- ScCu₂Zn (P6₃/mmc, no. 194): DFT (r2SCAN) (remark: metallic, and in good metals electrons carry most of the heat) K/G 2.68, longitudinal sound velocity vL 5.01 km s⁻¹, transverse sound velocity 2.50 km s⁻¹, average sound speed v_avg 2.80 km s⁻¹, Debye temperature 338 K, κph,min 0.91 W/m·K
- Ba3Sr4Ca5 (P-1): DFT (r2SCAN) (remark: metallic, and in good metals electrons carry most of the heat) K/G 2.08, longitudinal sound velocity vL 2.74 km s⁻¹, transverse sound velocity 1.48 km s⁻¹, average sound speed v_avg 1.66 km s⁻¹, Debye temperature 131 K, κph,min 0.22 W/m·K